DFT results

| crystal | symmetry | theory | remark | result |
|---|---|---|---|---|
| rhombohedral NaLaTi2O6 | R3 | PBEsol | - | cell volume V (hexagonal axes, Z = 3) 342.6 Å³ |
| monoclinic Zr3Se4 | C2/m | PBEsol | - | cell volume V (14 atoms) 306.8 Å³ |
| orthorhombic AgScSnSeS2 | Cmcm | r2SCAN | - | cell volume V (Z = 4) 558.5 Å³; volume per atom 23.27 Å³ |
| orthorhombic Ta3Sn | Cmmm | PBEsol | - | cell volume V (Z = 2) 145.4 Å³ |
| Ca2Al(OH)6Br·2H2O | P-1 | r²SCAN+rVV10 | - | cell volume V (22 atoms) 226.2 Å³ |
| rhombohedral Ba3PtAu2P3 | R32 | HSE06 | - | cell volume V (hexagonal axes) 679.4 Å³; number of atoms in the cell 27 |
| empressite (AgTe) | - | BEEF-vdW | - | cell volume V 910.4 Å³; number of atoms in the cell 32 |
| Cu2PbGeSe4 | I-4 | PBE | - | cell volume V (16 atoms) 418.9 Å³ |
| rhombohedral Ga2Al3P4As | R3m | GFN1-xTB (tight binding) | - | cell volume V (hexagonal axes) 657.1 Å³; number of formula units Z 3 |
| orthorhombic MgSn2S3 | Immm | PET-OMAD-S (machine-learned potential) | - | cell volume V (12 atoms) 261.3 Å³ |
| tetragonal Mg3Lu4Al | P4/mmm | HSE06 | - | cell volume V (Z = 1) 200.3 Å³ |
| rhombohedral Pb3Sn2Se4Te | R3m | r2SCAN | - | cell volume V (hexagonal axes) 892.3 Å³; number of formula units Z 3 |
| orthorhombic CsCuSe | Cmcm | r2SCAN | - | cell volume V (12 atoms) 416.8 Å³ |
| orthorhombic V2MoAl | Ama2 | r2SCAN | - | cell volume V (Z = 4) 226.7 Å³ |
| rhombohedral MgZrN2 | R-3m | HSE06 | - | cell volume V (hexagonal axes, 12 atoms) 136.4 Å³ |
| triclinic HfSn2S2Te3Se | P1 | r²SCAN+D3(BJ) | doubtful: it relaxed to a cell whose proportions differ from the given one's by over 8% | cell volume V (Z = 1) 261.3 Å³ |
| tetragonal Na2Ba3Bi2Zn2Zr2O7 | I4/mmm | r2SCAN | - | cell volume V 682.9 Å³; number of formula units Z 2; volume per atom 18.97 Å³ |
| Hf3In2N2 | P-3m1 | r2SCAN | - | cell volume V 113.6 Å³; number of atoms in the cell 7 |
| triclinic Na3MnNbO5 | P-1 | r²SCAN+U | - | cell volume V 233.8 Å³; number of atoms in the cell 20 |
| orthorhombic CaCl2 | Pnnm | PBE+D3 | - | cell volume V (6 atoms) 164.0 Å³ |
| monoclinic W3Al8 | C2/m | PBEsol | - | cell volume V 328.0 Å³; number of atoms in the cell 22 |
| cubic Li3AlF6 | Pm-3n | r²SCAN0 | - | cell volume V (Z = 2) 214.2 Å³ |
| Sc3Sb2Se | P-3m1 | r²SCAN+rVV10 | - | cell volume V 140.5 Å³; number of formula units Z 1 |
| monoclinic Sn3Si2C3 | Pm | PBEsol | - | cell volume V 134.9 Å³; number of atoms in the cell 8 |
| orthorhombic ZrGe3 | Cmcm | r²SCAN+rVV10 | - | cell volume V (Z = 4) 290.9 Å³ |
| hexagonal HfMoP | P-62m | WC | - | cell volume V 139.0 Å³; number of formula units Z 3; volume per atom 15.44 Å³ |
| alpha-NaN3 | - | AM05 | - | cell volume V 122.1 Å³; number of formula units Z 2 |
| La4PaRu2 | C2/c | r2SCAN | - | cell volume V 812.6 Å³; number of atoms in the cell 28; volume per atom 29.02 Å³ |
| Rh3PdGa2 | P2/m | HSE06 | - | cell volume V (6 atoms) 82.74 Å³; volume per atom 13.79 Å³ |
| alpha-KrF2 | - | r²SCAN+D3(BJ) | - | cell volume V (6 atoms) 109.7 Å³ |
| delta-HfN | - | SCAN | - | cell volume V 90.94 Å³; number of atoms in the cell 8; volume per atom 11.37 Å³ |
| tetragonal NiRh2O4 | I41md | r²SCAN+U | - | cell volume V (Z = 4) 308.3 Å³ |